First-principles data

Crystal  Symmetry  Method  Result  experimental value
Y3Ir2PtSn3  P-62m, #189  r2SCAN  unscreened free-carrier plasma energy ħω_p 3.69 eV; minimum principal-axis bare plasma energy ħω_p,min 2.65 eV; energy of the lowest plasmon mode 14.44 eV; solar absorptance at zero transmittance 49 %; visible transmittance T_vis at a film thickness of 10 nm 27 %; spectral extent of optical hyperbolicity 0.00 eV  -
CeZn11  I41/amd  r2SCAN  formation energy relative to the convex hull 0.0 meV/atom; cohesive energy Ec 1.93 eV/atom; crystal density 7.63 g/cm3  density = 7.32 g/cm³ (BaCd11 type, X-ray density, X-ray powder diffraction)
MnNbS5  P21/m, #11  r2SCAN+rVV10  Mn 3d contribution to N(EF) in states per eV per Mn atom 0.77; Nb 4d contribution to N(EF) in states per eV per Nb atom 0.59; S 3p contribution to N(EF) in states per eV per S atom 0.23  -
tetragonal MgF2 (110)/SiC (110) [F-43m]  -  r2SCAN+rVV10 with HSE06 band edges  VBO (film relative to the substrate) -5.51 eV; CBO (film relative to the substrate) 1.89 eV  -